Simulation summary

compound, symmetry, case, method, remark, total spin magnetic moment of the cell [Bohr magnetons], maximum spin magnetic moment on a single atom [Bohr magnetons]
orthorhombic AlBN2, "C222, #21", "N-site O (next to 4 B), under +3% of biaxial strain in the (110) plane ({100} on the underlying cubic axes), 1 in 16", revTPSS, doubtful, 0.098, 0.002